Computed values

crystal & space group & theory & result \\
\hline
SrPaMo2O8 & No. 82 & r2SCAN+U & Mo–O nearest-neighbor distance 1.85 Å; Pa–O nearest-neighbor distance 2.23 Å; Sr–O nearest-neighbor distance 2.44 Å \\
K3Ca2PuO6 & No. 12 & r2SCAN+U & Pu–O nearest-neighbor distance 2.17 Å; Ca–O nearest-neighbor distance 2.39 Å; K–O nearest-neighbor distance 2.71 Å \\
La6MgNi2 & No. 71 & r2SCAN & La–Ni nearest-neighbor distance 2.57 Å; Mg–Ni nearest-neighbor distance 3.00 Å; La–Mg nearest-neighbor distance 3.21 Å \\
Mn2Si & I4/mmm & r2SCAN & Mn–Si nearest-neighbor distance 2.48 Å \\